## Li₂PdPb [F4̄3m, no. 216]
r2SCAN meta-GGA results
density: 8.02 g/cm³
energy above competing phases: -25 meV/atom
cohesive energy: 2.98 eV/atom
states at Fermi level: 0.33 per eV per atom

## KMnO₂ [Cmcm, no. 63]
r2SCAN+rVV10 results
density: 3.20 g/cm³
energy above competing phases: 54 meV/atom
cohesive energy: 4.50 eV/atom

## KCuP₂S₆ [P1, no. 1]
r2SCAN meta-GGA results
density: 2.66 g/cm³
energy above competing phases: 17 meV/atom
cohesive energy: 3.46 eV/atom

## W₄TcP₅ [C2, no. 5]
r2SCAN meta-GGA results
density: 11.44 g/cm³
energy above competing phases: 16 meV/atom

## InGaS₂ [P6₃mc, no. 186]
r2SCAN+rVV10 results
density: 4.32 g/cm³
energy above competing phases: 43 meV/atom
cohesive energy: 3.66 eV/atom

## KMn₄As₃ [P4/mmm, no. 123]
r2SCAN meta-GGA results
density: 4.56 g/cm³
energy above competing phases: -43 meV/atom
cohesive energy: 3.36 eV/atom

## ScTa2O6Br [Cmcm]
r2SCAN+rVV10 results
density: 6.46 g/cm³
cohesive energy: 6.97 eV/atom
states at Fermi level: 0.041 per eV per atom

## BaTa₂Se₄ [Cmm2, no. 35]
r2SCAN meta-GGA results
density: 7.70 g/cm³
cohesive energy: 5.31 eV/atom

## K₃CoO₄ [I4̄2m, no. 121]
r2SCAN+rVV10 results
density: 2.86 g/cm³
energy above competing phases: 76 meV/atom
cohesive energy: 3.78 eV/atom

## RbNaCdTe₂ [I4̄m2, no. 119]
r2SCAN meta-GGA results
density: 4.49 g/cm³
energy above competing phases: 3 meV/atom
cohesive energy: 2.46 eV/atom

## MgPtSe [F4̄3m, no. 216]
r2SCAN meta-GGA results
density: 8.59 g/cm³
energy above competing phases: 388 meV/atom
cohesive energy: 3.93 eV/atom
states at Fermi level: 0.21 per eV per atom

## LiTaN₂ [R3̄m, no. 166], NSP calculation
r2SCAN meta-GGA results
density: 8.61 g/cm³
cohesive energy: 6.01 eV/atom

## ZrNbTe4 [C2/m]
r2SCAN+rVV10 results
density: 6.68 g/cm³
energy above competing phases: 47 meV/atom
cohesive energy: 4.55 eV/atom
states at Fermi level: 0.54 per eV per atom

## Li₅Ho₃(CN₂)₇ [C2/m, no. 12]
r2SCAN+rVV10 results
density: 3.68 g/cm³
energy above competing phases: 35 meV/atom

## Ag₃NbSe₄ [P4̄3m, no. 215]
DFT (PBE) results
density: 4.98 g/cm³
energy above competing phases: -62 meV/atom
cohesive energy: 3.58 eV/atom

## CaCuSi [P6₃/mmc, no. 194]
r2SCAN meta-GGA results
density: 3.63 g/cm³
energy above competing phases: 12 meV/atom
cohesive energy: 3.97 eV/atom
states at Fermi level: 0.62 per eV per atom

## NaPt₄As₂ [P4₂/mnm, no. 136]
r2SCAN meta-GGA results
density: 13.07 g/cm³
energy above competing phases: 72 meV/atom
cohesive energy: 4.59 eV/atom
states at Fermi level: 0.40 per eV per atom

## VMnRhGa [I4̄m2, no. 119]
r2SCAN meta-GGA results
density: 8.42 g/cm³
cohesive energy: 4.47 eV/atom
states at Fermi level: 0.66 per eV per atom

## Cs2MgSn [Cmcm]
r2SCAN meta-GGA results
density: 3.53 g/cm³
energy above competing phases: -27 meV/atom
cohesive energy: 1.83 eV/atom

## Sc₃BTe [Pm3̄m, no. 221]
DFT (PBE) results
density: 4.51 g/cm³
energy above competing phases: 163 meV/atom
cohesive energy: 4.79 eV/atom
states at Fermi level: 0.72 per eV per atom

## β-Se₂Br₂
r2SCAN+D4 results
density: 4.05 g/cm³
energy above competing phases: 5 meV/atom

## La5Pb3 [P63/mcm], no spin
DFT (PBE) results
density: 7.68 g/cm³
cohesive energy: 4.31 eV/atom
states at Fermi level: 1.17 per eV per atom

## KIF₄ [I4/mcm, no. 140]
DFT (PBE) results
density: 3.25 g/cm³
cohesive energy: 3.09 eV/atom

## LuCCl [C2/m]
r2SCAN meta-GGA results
density: 6.41 g/cm³
energy above competing phases: 92 meV/atom
cohesive energy: 5.84 eV/atom
states at Fermi level: 0.21 per eV per atom